## Hf3Ta/ZrO2 gate stack
r2SCAN meta-GGA results
remark: a learned potential made the glass
vacuum work function of the electrode cleaved from the insulator: 3.551 eV
rigid work of separation: 4.703 J/m²

## BaSi/HfO2 gate stack
r2SCAN meta-GGA results
remark: a learned potential made the glass
vacuum work function of the electrode cleaved from the insulator: 2.311 eV
rigid work of separation: 1.995 J/m²